Within PBE, Sc5Pt2 (C2/c) is found to have an ωp,min over all directions of 1.71 eV, a max. eigenvalue of the ωp tensor of 1.80 eV, a Fermi velocity (RMS average) of 1.31 10⁵ m/s, a ρλ product of 23.3 10⁻¹⁶ Ω m², a ρλ along the best axis of 22.6 10⁻¹⁶ Ω m² and a ρλ along the worst axis of 23.8 10⁻¹⁶ Ω m².